Computed values

Na2CeYS4 in P2/m
functional: r2SCAN shifted to the HSE06 gap
refractive index extrapolated to infinite wavelength: 2.06
high-frequency dielectric constant: 4.24
refractive index at a wavelength of 589 nm: 2.12
birefringence in the long-wavelength limit: 0.103
double refraction for 589 nm light: 0.121
constringence: 22

CdCo2Se4 in Fd-3m
functional: r2SCAN shifted to the HSE06 gap
refractive index extrapolated to infinite wavelength: 3.43
high-frequency dielectric constant: 11.8
refractive index at a wavelength of 589 nm: 4.67
direct-transition absorption onset at α = 1 × 10⁴ cm⁻¹: 1.76 eV
computed onset energy in excess of the band gap Eg: 0.73 eV
direct-transition absorption onset at α = 10 × 10⁴ cm⁻¹: 2.02 eV

Na3TbEr2S6 in C2/m
functional: r2SCAN shifted to the HSE06 gap
refractive index extrapolated to infinite wavelength: 2.21
high-frequency dielectric constant: 4.89
refractive index at a wavelength of 589 nm: 2.31
birefringence in the long-wavelength limit: 0.113
double refraction for 589 nm light: 0.140
constringence: 16

Ba6N3Br2Cl in P-3m1
functional: r2SCAN+rVV10 shifted to the HSE06 gap
refractive index extrapolated to infinite wavelength: 2.19
high-frequency dielectric constant: 4.81
refractive index at a wavelength of 589 nm: 2.37
birefringence in the long-wavelength limit: 0.011
double refraction for 589 nm light: 0.000
direct-transition absorption onset at α = 1 × 10⁴ cm⁻¹: 2.39 eV